{"compound": "hexagonal AlMg6ScB4", "space_group": "P-6m2", "method": "r²SCAN", "mass density [g/cm3]": 2.32, "energy relative to competing phases [meV per atom]": 36, "atomisation energy per atom [eV/atom]": 3.80, "total DOS at the Fermi energy [per eV per atom]": 0.31}
{"compound": "tetragonal MnMgN2", "space_group": "I41/amd", "method": "r²SCAN", "mass density [g/cm3]": 4.85, "atomisation energy per atom [eV/atom]": 4.35, "total DOS at the Fermi energy [per eV per atom]": 0.088}
{"compound": "SrCaNCl", "space_group": "P21/m", "method": "r2SCAN+rVV10", "mass density [g/cm3]": 3.56, "energy relative to competing phases [meV per atom]": 12, "atomisation energy per atom [eV/atom]": 4.38}
{"compound": "hexagonal WMnN2", "space_group": "P63/mmc", "method": "r²SCAN", "mass density [g/cm3]": 10.98, "atomisation energy per atom [eV/atom]": 5.82}
{"compound": "tetragonal europium oxychloride", "space_group": "P4/nmm", "method": "r2SCAN+rVV10", "mass density [g/cm3]": 4.30, "energy relative to competing phases [meV per atom]": 474, "atomisation energy per atom [eV/atom]": 4.71, "total DOS at the Fermi energy [per eV per atom]": 0.82}
{"compound": "rhombohedral CoSnB2O6", "space_group": "R-3", "method": "r2SCAN+rVV10", "mass density [g/cm3]": 5.15, "energy relative to competing phases [meV per atom]": -6, "atomisation energy per atom [eV/atom]": 5.97}
{"compound": "orthorhombic thallium tin triiodide", "space_group": "Imma", "method": "r²SCAN", "mass density [g/cm3]": 5.28, "energy relative to competing phases [meV per atom]": 38, "atomisation energy per atom [eV/atom]": 2.41}
{"compound": "LiPt2Sn", "space_group": "Fm-3m", "method": "r²SCAN", "mass density [g/cm3]": 13.71, "atomisation energy per atom [eV/atom]": 4.66, "total DOS at the Fermi energy [per eV per atom]": 0.40}
{"compound": "rhombohedral ordered Cs0.5Rb0.5Cl", "space_group": "R-3m", "method": "r2SCAN+rVV10", "mass density [g/cm3]": 3.15, "energy relative to competing phases [meV per atom]": 25, "atomisation energy per atom [eV/atom]": 3.34}
{"compound": "cubic AuReHf2", "space_group": "Fm-3m", "method": "r2SCAN+rVV10", "mass density [g/cm3]": 16.95, "energy relative to competing phases [meV per atom]": 114, "atomisation energy per atom [eV/atom]": 6.71, "total DOS at the Fermi energy [per eV per atom]": 0.57}
{"compound": "hexagonal V2KRbF6", "space_group": "P63/mmc", "method": "r2SCAN+U", "mass density [g/cm3]": 3.74, "energy relative to competing phases [meV per atom]": 42}
{"compound": "rhombohedral PbBa2TeO6", "space_group": "R-3", "method": "r2SCAN+rVV10", "mass density [g/cm3]": 7.30, "energy relative to competing phases [meV per atom]": -20, "atomisation energy per atom [eV/atom]": 4.89}
{"compound": "triclinic PtPbF8", "space_group": "P1", "method": "r²SCAN", "mass density [g/cm3]": 6.96, "energy relative to competing phases [meV per atom]": 26, "atomisation energy per atom [eV/atom]": 3.28}
{"compound": "orthorhombic NbMn2SbO8", "space_group": "Imm2", "method": "PBE", "mass density [g/cm3]": 5.48, "energy relative to competing phases [meV per atom]": 56, "atomisation energy per atom [eV/atom]": 5.38}
{"compound": "monoclinic BiPt2Ca2", "space_group": "C2/c", "method": "r²SCAN", "mass density [g/cm3]": 9.74, "energy relative to competing phases [meV per atom]": 58, "atomisation energy per atom [eV/atom]": 4.49, "total DOS at the Fermi energy [per eV per atom]": 0.40}
{"compound": "monoclinic Pt4HgS5", "space_group": "C2/c", "method": "r2SCAN+rVV10", "mass density [g/cm3]": 9.91, "energy relative to competing phases [meV per atom]": 22, "atomisation energy per atom [eV/atom]": 4.51}